First-principles data

formula, symmetry, method, lattice vibrational entropy at 50 K [J/(mol K)], lattice vibrational entropy at 100 K [J/(mol K)], lattice vibrational entropy at 200 K [J/(mol K)], lattice vibrational entropy at 298 K [J/(mol K)], lattice vibrational entropy at 600 K [J/(mol K)], lattice vibrational entropy at 1000 K [J/(mol K)], experiment
FeN3Sr3, "P63/m, no. 176", r²SCAN, 16.8, 58.1, 132.3, 187.6, 298.2, 384.3, -
As2HgO6, "P-31m, no. 162", r²SCAN, 16.2, 45.0, 106.2, 161.1, 289.8, 397.8, -
bowieite (Rh2S3), -, r²SCAN, 4.5, 23.0, 70.5, 109.5, 189.5, 252.0, -
L21 CuRh2Sn, -, r²SCAN, 11.6, 44.0, 98.8, 135.6, 203.6, 254.0, -
BaGaHSn, "P3m1, no. 156", r²SCAN, 21.2, 55.2, 101.2, 131.6, 191.2, 239.2, -
BH6N, "Cmc21, no. 36", r²SCAN+rVV10, 6.4, 22.4, 52.8, 76.8, 138.4, 203.2, -
PtS, "P42/m, no. 84", r²SCAN, 5.6, 17.4, 38.6, 55.0, 87.2, 112.2, "PtS (cooperite, P42/mmc): standard entropy = 13.16 cal/(mol K) (298.15 K)"
GeMnSe3, "R-3, no. 148", r²SCAN+rVV10, 25.5, 71.0, 140.0, 186.0, 271.0, 334.0, -